DFT results

At the r2SCAN level, the CsNbP2O8(11-2) surface (C2/m) (top layer 2 O, then O, from the bulk band edges) shows a VBM depth below vacuum of 8.15 eV.
At the HSE06 level, the BiFeO4(110) surface (I41md) (thickness t = 4.8 Å) shows a VBM depth below vacuum of 6.52 eV.